First-principles data

Calculations on rhombohedral arsenous iodide (R-3, no. 148) with diffusion Monte Carlo on cohesion (with LDA's fixed nodes, against r²SCAN) yield a diffusion Monte Carlo correction to the cohesive energy of 0.00 eV atom⁻¹.

Calculations on KMgBO3 (P213) with diffusion Monte Carlo on cohesion (with LDA's fixed nodes, against r²SCAN) yield a diffusion Monte Carlo correction to the cohesive energy of -0.04 eV atom⁻¹.